compound & symmetry & case & functional & remark & result \\
\hline
Pd7P3 & R-3 & - & DFT-r2SCAN & - & 4d orbital population per Pd atom (occupied states) 9.1; occupied Pd 4d band centre relative to E$_F$ -3.51 eV; 3p orbital population per P atom (occupied states) 3.5; occupied P 3p band centre relative to E$_F$ -5.32 eV \\
PrNi2Sb2 & P4/nmm & 121Sb Mössbauer spectrum & DFT-r2SCAN & - & average isomer shift relative to InSb 1.27 mm/s \\
K$_3$SbSe$_3$ & P2$_1$3, cubic & (210) surface plane, top layer Sb, then K and Se, from the bulk band edges & DFT-HSE06 & - & surface electron affinity (EA) 1.66 eV \\
AcPtAl$_2$Ge & I4mm, tetragonal & - & DFT-r2SCAN & - & 6d orbital population per Ac atom (occupied states) 2.3; occupied Ac 6d band centre relative to E$_F$ -3.03 eV; 5f orbital population per Ac atom (occupied states) 0.5; occupied Ac 5f band centre relative to E$_F$ -3.25 eV; 5d orbital population per Pt atom (occupied states) 9.0; occupied Pt 5d band centre relative to E$_F$ -4.09 eV \\
C$_{13}$H$_8$F$_2$O & C2/c, monoclinic & - & r²SCAN+rVV10 & - & calculated minimum vertical gap between the valence and conduction bands 3.13 eV \\
TaNb2Mo3 & P4/mmm & - & DFT-r2SCAN & - & enthalpy of formation -0.15 eV atom⁻¹ \\
WSeS & Pnnm, orthorhombic & - & r²SCAN+D4 & - & aa component of the lattice thermal conductivity tensor at 300 K (BTE with r2SCAN force constants) 62.19 W/(m·K); κ$_{lat}$,b (300 K, BTE, r2SCAN) 2.36 W/(m·K); lattice thermal conductivity κ$_L$ in the c direction at 300 K from the phonon BTE with the r2SCAN functional 80.28 W/(m·K); r2SCAN BTE 4ph share of heat-carrying phonon scattering at T = 300 K 2.0 %; κ-weighted median phonon MFP (r2SCAN, BTE, 300 K) 190.9 nm; directionally averaged lattice thermal conductivity κ$_l$ at 300 K for a monoisotopic composition (Peierls–Boltzmann equation, r2SCAN) 51.72 W/(m·K) \\
Pb4CdSTe4 & R-3m & - & r²SCAN0+SOC & - & average volume per atom 31.2 Å³/atom \\
MgLa2HfO6 & R-3 & on the lattice of MgLa2GeO6 & WC & - & calculated band gap 4.45 eV \\
K$_4$W$_2$O$_6$S$_2$·3H$_2$O & C2/c, monoclinic & - & DFT-r2SCAN & - & electron band mass 4.80 mₑ \\
HoCrTeO$_6$ & P$\bar{3}$1c, trigonal & - & r²SCAN+U & - & electric field gradient V$_{zz}$ at Cr 0.87 ×10²¹ V/m²; Cr quadrupolar asymmetry parameter η$_Q$ 0.02; unsigned quadrupole coupling constant (QCC) of Cr 3.17 MHz; highest Cr NQR frequency 1.58 MHz; electric field gradient V$_{zz}$ at Te 3.06 ×10²¹ V/m²; Te quadrupolar asymmetry parameter η$_Q$ 0.04 \\
ordered LaPd$_2$Ge$_{1.5}$Si$_{0.5}$ & P$\bar{4}$m2, tetragonal & - & DFT-r2SCAN & - & Bader volume averaged over La sites 21.4 Å^3; Bader volume averaged over Pd sites 20.1 Å^3; Bader volume averaged over Ge sites 17.6 Å^3; Bader volume averaged over Si sites 15.9 Å^3 \\
Rb2Sn2Ge2O7 & P-3m1 & - & r²SCAN shifted to the HSE06 gap & - & index of refraction at 589 nm for light polarized perpendicular to the c-axis 2.00; refractive index n in the crystallographic c direction at λ = 589 nm 1.87 \\
Gd$_4$Zr$_3$O$_{12}$ & P$\bar{1}$, triclinic & Gd–Zr antisite pair, charge: 0 & DFT-r2SCAN & - & formation energy of a pair of neighbouring anti-site defects 0.38 eV \\
LuRhPo & F$\bar{4}$3m, cubic & - & DFT-r2SCAN & - & volume-normalised absorption cross-section of a small spherical particle in water over 400–700 nm 9.3 μm²/μm³; volume-normalised absorption cross-section of a small spherical particle in water over 700–1350 nm 3.2 μm²/μm³ \\
Ni$_3$RuAl$_4$ & P4/mmm, tetragonal & - & DFT-r2SCAN & - & 3d-projected local density of states at the Fermi level per eV per nickel atom 0.50; 4d-projected local density of states at the Fermi level per eV per ruthenium atom 0.53; 3p-projected local density of states at the Fermi level per eV per aluminum atom 0.22 \\
La$_3$Zn$_2$In$_3$ & Cmcm, orthorhombic & - & DFT-r2SCAN & - & electronic density of states at the Fermi level N(E$_F$) 0.41 per eV per atom \\
MgMnRh$_2$ & P4/mmm, tetragonal & neutral $\mathrm{Rh_{Mg}}$ center, 32-atom simulation cell & PBEsol+DMFT & - & largest local d moment surviving at long times in the paramagnet 3.731 μ_B; maximum short-time (τ = 0) d-shell moment 3.875 μ_B \\
CaMgAu2 & P4/mmm & +2.4% shear strain between [100] and [001] & DFT-HSE06 & - & min. optical phonon freq. at Γ (imag. as negative) 58.10 cm^-1 \\
Fr$_3$Os$_2$O$_8$ & R$\bar{3}$m, rhombohedral & - & DFT-r2SCAN & - & Os atomic magnetic moment μ(Os) 0.49 μ_B \\
cryolite-type K$_3$YF$_6$ & P2$_1$/c, monoclinic & - & DFT-r2SCAN & - & centroid of the K-projected phonon DOS 130 cm^-1; centroid of the Y-projected phonon DOS 196 cm^-1; centroid of the F-projected phonon DOS 225 cm^-1 \\
La$_2$MgZnS$_5$ & Cmc2$_1$, orthorhombic & p-type conduction & r²SCAN+SOC & - & 300 K Seebeck coefficient when doped to 1e+18 carriers per cubic centimeter 484 μV/K; 300 K Seebeck coefficient when doped to 1e+19 carriers per cubic centimeter 291 μV/K; 300 K Seebeck coefficient when doped to 1e+20 carriers per cubic centimeter 143 μV/K; 300 K Seebeck coefficient when doped to 1e+21 carriers per cubic centimeter 51 μV/K \\
EuZn$_2$P$_2$ & P$\bar{3}$m1, trigonal & - & HSE06+D3 & - & calculated band gap 0.49 eV \\
Fe$_2$IrCu & P4/mmm, tetragonal & - & DFT-r2SCAN & - & Fermi-level DOS including spin-orbit effects 0.58 per eV per atom; spin-orbit-corrected cohesive energy E$_{coh}$ 4.88 eV atom⁻¹ \\
CaCuNiP2 & I-4m2 & - & DFT-r2SCAN & - & electrical resistivity at 300 K 13.7 μΩ·cm \\
Ca$_2$MgBr$_6$ & C2/m, monoclinic & - & r²SCAN+rVV10 & - & electron effective mass along b 0.35 mₑ; conduction-band effective mass at 21° from [101] 0.41 mₑ; conduction-band effective mass at 2° from [10$\bar{1}$] 0.55 mₑ \\
Zr$_5$Fe$_2$Pt & I4/mcm, tetragonal & - & DFT-r2SCAN & - & largest local spin moment inside an integration sphere 2.06 μ_B; energy of the lowest competing magnetic order relative to the lowest altermagnetic order -38 meV per magnetic atom \\
Ba2Pt4AgIn3 & P-4m2 & - & DFT-r2SCAN & - & imaginary dielectric function ε$_2$ (interband only) at 3 eV 9.5; imaginary dielectric function ε$_2$ (interband only) at 5 eV 4.6 \\
CaHfSiO$_5$ & C2/c, monoclinic & (110) surface plane, top layer O, then CaSiO, O and O & DFT-r2SCAN & - & calculated E$_g$,surf 4.44 eV \\
SrPt$_4$Ga$_6$ & P$\bar{6}$m2, hexagonal & - & DFT-r2SCAN & - & calculated electronic band gap E$_g$ with SOC included 0.00 eV \\
amorphous Zr67Ti33 oxide & - & - & r²SCAN+rVV10 & a learned potential made the glass & mass density 5.027 g/cm^3; Young's modulus 135.132 GPa; mean cation coordination number 6.270; bond length averaged over all bonds 2.077 Å; energy of formation ΔE$_f$ -3.543 eV atom⁻¹ \\
CuZn$_2$Ta$_2$O$_8$ & C2/c, monoclinic & - & DFT-r2SCAN & - & μ$_{0M}$ 0.080 T \\